First-principles data

We ran DFT-r2SCAN on NaIn₃P₂Se₂ [P4̄m2, no. 115] and found that its softest optical mode frequency at q = 0 (negative if unstable) is 38.83 1/cm.